hexagonal Ti2CuAg3 [P-6m2, no. 187] | DFT-HSE06 | density of states within about 0.2 eV of the Fermi level 0.579 states/eV per atom
tetragonal Ti2ZrVGe2 [P-4m2, no. 115] | r2SCAN+rVV10 | density of states within about 0.2 eV of the Fermi level 0.854 states/eV per atom
hexagonal SnFe3Ge2 [P6/mmm, no. 191], under uniaxial strain of -1.5% in the [11-20] direction | DFT-HSE06 | density of states within about 0.2 eV of the Fermi level 0.293 states/eV per atom | spin polarisation near the Fermi level -4.24 % | largest spin moment on one atom 2.892 μB | energy relative to the unstrained cell 2.388 meV/atom | uniaxial stress, positive in tension -3.043 GPa
1T-manganese diselenide [P-3m1, no. 164], +2.25% isotropic strain within the (0001) plane | DFT (LDA) | density of states within about 0.2 eV of the Fermi level 0.700 states/eV per atom | mean Fermi velocity 2.293 10⁵ m/s | spin polarisation near the Fermi level -45.06 % | largest spin moment on one atom 2.894 μB [lab value: unstrained MnSe2 (pyrite, Pa-3): ordered moment = 5 μB (for Mn)]
Mn2SSe2, free-standing 2D crystal, 2L, parallel, top-layer Se over bottom-layer S | DFT-HSE06 | density of states within about 0.2 eV of the Fermi level 0.198 states/eV per atom | spin polarisation near the Fermi level 100 % | largest spin moment on one atom 4.218 μB
D022 titanium trialuminide | BEEF-vdW | density of states within about 0.2 eV of the Fermi level 0.449 states/eV per atom | mean Fermi velocity 4.537 10⁵ m/s
monoclinic MoAl7 [P2/m, no. 10] | DFT (LDA) | density of states within about 0.2 eV of the Fermi level 0.492 states/eV per atom
orthorhombic PdNiSi2 [Pmm2, no. 25] | DFT-PBEsol | density of states within about 0.2 eV of the Fermi level 0.285 states/eV per atom | mean Fermi velocity 6.259 10⁵ m/s | shear modulus (Hill average) 47.86 GPa | Young's modulus (Hill average) 131.8 GPa | Drude plasma energy (mean over directions) 5.320 eV | resistivity times mean free path, ρλ (mean over directions) 12.90 10⁻¹⁶ Ω m²
tetragonal Ta3B2 [P4/mbm, no. 127] | DFT-r2SCAN | density of states within about 0.2 eV of the Fermi level 0.261 states/eV per atom
tetragonal Zr3Fe2Rh [P4/mmm, no. 123] | DFT-r2SCAN | density of states within about 0.2 eV of the Fermi level 0.588 states/eV per atom | spin polarisation near the Fermi level 5.47 % | largest spin moment on one atom 1.657 μB
tetragonal Nb5Mo3 [P4/mmm, no. 123], under biaxial strain of +2% in the (100) plane, other dimensions fixed | DFT-r2SCAN | density of states within about 0.2 eV of the Fermi level 0.850 states/eV per atom | energy relative to the unstrained cell 20.30 meV/atom | mean in-plane stress, positive in tension 8.889 GPa
trigonal Ge2S3Te [P3m1, no. 156], with the lattice vectors of Sn2S3Te | r2SCAN+rVV10 | density of states within about 0.2 eV of the Fermi level 0.291 states/eV per atom
orthorhombic Cu2Zn3 (100) surface [Fdd2, no. 43], 6.5 Å thick film | HSEsol (remark: doubtful: the cells may differ in a second way, such as a distortion that only some of them made, so their differences needn't come from the stated change) | density of states within about 0.2 eV of the Fermi level 0.295 states/eV per atom
trigonal HfMoGaC [P-3m1, no. 164] | DFT-HSE06 | density of states within about 0.2 eV of the Fermi level 0.275 states/eV per atom
rhombohedral NbSnS2Se2 [R3m, no. 160], at p = 3 GPa | rev-vdW-DF2 | density of states within about 0.2 eV of the Fermi level 0.675 states/eV per atom
cubic VFeCoGa [F-43m, no. 216] | WC | density of states within about 0.2 eV of the Fermi level 0.806 states/eV per atom | mean Fermi velocity 1.497 10⁵ m/s | spin polarisation near the Fermi level 83.23 % | largest spin moment on one atom 0.556 μB
SnTi2O [Cmmm] | OFR2 | density of states within about 0.2 eV of the Fermi level 0.365 states/eV per atom | mean Fermi velocity 3.864 10⁵ m/s
trigonal SnNbMoS6 [P3m1, no. 156] | PBEsol+SOC | density of states within about 0.2 eV of the Fermi level 0.378 states/eV per atom
orthorhombic Fe2PdAl2B2 [Cmmm, no. 65] | DFT (LDA) | density of states within about 0.2 eV of the Fermi level 0.485 states/eV per atom | spin polarisation near the Fermi level -1.49 % | largest spin moment on one atom 0.824 μB
orthorhombic Sr2PdAuIn4 (010) surface [Amm2, no. 38], 11.4 Å thick film | rev-vdW-DF2 (remark: doubtful) | density of states within about 0.2 eV of the Fermi level 0.584 states/eV per atom
monoclinic MoSnPtS6 [Cm, no. 8] | DFT-r2SCAN | density of states within about 0.2 eV of the Fermi level 0.293 states/eV per atom
rhombohedral SbBPAs [R3m, no. 160] | WC | density of states within about 0.2 eV of the Fermi level 0.230 states/eV per atom | mean Fermi velocity 12.86 10⁵ m/s
Hg2Mn2S3Te [Pm], on the lattice of Pb2Mn2S3Te | DFT-PBEsol | density of states within about 0.2 eV of the Fermi level 0.062 states/eV per atom | largest spin moment on one atom 3.876 μB
rhombohedral Ni2SSe2 [R-3m, no. 166], at p = 6 GPa | DFT-r2SCAN | density of states within about 0.2 eV of the Fermi level 0.577 states/eV per atom